First-principles data

Y₂CuS (Cmcm) | DFT-r2SCAN | bulk modulus 85 GPa
Pt2Ga (Fm-3m) | DFT-r2SCAN | bulk modulus 192 GPa
ordered Cs₁.₅K₀.₅ZnSn (Pm) | DFT-r2SCAN | bulk over shear modulus 2.44 | longitudinal sound speed 2.26 km/s | transverse sound speed 1.17 km/s | mean sound speed 1.31 km/s | Debye temperature 112 K | minimum lattice thermal conductivity 0.21 W/(m K)
CaIr₄Ga₆ (I4̄2m) | DFT-r2SCAN | plasma frequency 2.53 eV | rms Fermi velocity 2.88 ×10⁵ m/s | resistivity times mean free path 25.2 ×10⁻¹⁶ Ω m² | lowest plasma frequency 2.30 eV | highest plasma frequency 2.92 eV | resistivity times mean free path along best axis 20.0 ×10⁻¹⁶ Ω m²
Cs₄BeP₂ (R3̄m) | r2SCAN+D3(BJ)-ATM | calculated smallest direct gap 1.757 eV
Ca₂LaCu₉ (R3̄m) | DFT-r2SCAN | states at the Fermi level per eV per atom of its element (Ca 3d) 0.59 | states at the Fermi level per eV per atom of its element (La 5d) 1.35 | states at the Fermi level per eV per atom of its element (La 4f) 0.10 | states at the Fermi level per eV per atom of its element (Cu 3d) 0.12
CdTe (I4/m) | r2SCAN+rVV10 | energy above hull 138 meV/atom | cohesive energy 2.30 eV/atom | density 4.88 g/cm³ | formation energy with spin-orbit coupling -0.371 eV/atom; vs experiment: CdTe (F-43m): cohesive energy = 2.06 eV per atom (heats of formation), formation enthalpy = -92 kJ/mol (298 K); CdTe (sphalerite, F-43m): density = 5867 kg/m³
LiAl₂NbO₆ (R3) | DFT-PBEsol | volume 9.5 Å³/atom
BaSnSb (P6̄m2) | r2SCAN+rVV10 | unscreened plasma energy of free electrons 4.05 eV | lowest plasmon 10.75 eV | sunlight absorbed by an opaque piece 50 % | width of hyperbolic range 0.00 eV | mean interband ε2 from 800 to 2500 nm 16
CaPd₇Bi₂ (I4/mmm) | DFT-r2SCAN | states at Fermi level with spin-orbit coupling 0.24 per eV per atom
SrLaMnSbO6 (Pc) | DFT-HSE06 | calculated least direct gap 3.53 eV | density 6.28 g/cm³ | energy above competing phases -15 meV/atom
Ba₃Sb₂(PO₄)₄ (C2/c) | DFT-r2SCAN | energy above hull 0.0 meV/atom | cohesive energy 5.44 eV/atom | density 4.60 g/cm³ | formation energy with spin-orbit coupling -2.631 eV/atom
AgBi₂TaO₆ (P2₁/c) | DFT-r2SCAN | electrons per atom (filled shells, Ta 5d) 2.3 | band centre from the valence band top (filled shells, Ta 5d) -4.32 eV | electrons per atom (filled shells, O 2p) 5.0 | band centre from the valence band top (filled shells, O 2p) -3.03 eV
Fm-3m Co2MnSi(110) on Fm-3m KH(110) | r2SCAN+rVV10 (remark: this method failed a lab check: work of separation) | work of separation 1.33 J/m²
Sr₂CaAsN (Imma), hole-type charge carriers | r2SCAN with spin–orbit coupling (remark: The undoped crystal's own electrons and holes change the coefficient by 10 μV/K or more up to 10¹⁸ per cm³ at 900 K, and the second set's often at heavier doping and lower temperature too. Those values hang on the gap, and on giving electrons and holes the same relaxation time. r2SCAN usually makes a gap too narrow. HSE06 gives these bands a gap of 1.09 eV) | Seebeck coefficient at 300 K (doping 1e+18 per cm³) 393 μV/K | Seebeck coefficient at 300 K (doping 1e+19 per cm³) 207 μV/K | Seebeck coefficient at 300 K (doping 1e+20 per cm³) 88 μV/K | Seebeck coefficient at 300 K (doping 1e+21 per cm³) 54 μV/K
SrBPO5 (P31) | DFT-HSE06 | net moment 0.00 μB/atom
Sr2Pb (Pnma), holes | r2SCAN with spin–orbit coupling (remark: The undoped crystal's own electrons and holes change the coefficient by 10 μV/K or more up to 10¹⁹ per cm³ at 600 K and up to 10²⁰ at 900 K, and the second set's often at heavier doping and lower temperature too. Those values, of which some even have their sign reversed, hang on the gap, and on giving electrons and holes the same relaxation time. r2SCAN usually makes a gap too narrow. HSE06 gives these bands a gap of 0.12 eV) | Seebeck coefficient at 300 K (doping 1e+18 per cm³) 390 μV/K | Seebeck coefficient at 300 K (doping 1e+19 per cm³) 214 μV/K | Seebeck coefficient at 300 K (doping 1e+20 per cm³) 91 μV/K
Nb₁₂SnSb₃ (Pmmm) | DFT-r2SCAN | states at the Fermi level 0.76 per eV per atom
CrTi₂S₆ (C2/m), T = 300 K | r2SCAN+rVV10 (remark: metallic, and in good metals electrons carry most of the heat; the lattice part leaves out scattering by electrons, so may be too high) | lattice thermal conductivity 10 W/(m K) | isotopically pure lattice thermal conductivity 10 W/(m K) | lattice thermal conductivity in 100 nm grains 6.1 W/(m K) | lattice thermal diffusivity 5.2 mm²/s | isochoric heat capacity 1.92 MJ/(m³ K) | heat capacity weighted anharmonic linewidth percent of frequency 1.7
Ca₂Cu₆Sb₅ (I4/mmm) | DFT-r2SCAN | field gradient Vzz (Ca) 0.18 ×10²¹ V/m² | field gradient's asymmetry (Ca) 0.00 | quadrupole coupling size (Ca) 0.178 MHz | highest NQR line (Ca) 0.038 MHz
BiOSe (I4/mmm), neutral v_O, in the oxygen-rich limit | DFT-r2SCAN | defect formation energy 3.44 eV
YCoIrB₂ (I4̄m2) | DFT-r2SCAN | field gradient Vzz (Y) -9.27 ×10²¹ V/m² | field gradient's asymmetry (Y) 0.00 | field gradient's asymmetry (Co) 0.00
YWN3 (P21/m), Nb on W's site | r2SCAN with HSE06 band edges (remark: further charges may be stable) | transition level above valence band (+3/-1) 0.57 eV | transition level below conduction band (+3/-1) 1.82 eV
AgCuIn₂S₄ (I4̄2m) | DFT-r2SCAN | mean phonon frequency (Ag) 70 cm-1 | mean phonon frequency (Cu) 111 cm-1 | mean phonon frequency (In) 121 cm-1 | mean phonon frequency (S) 255 cm-1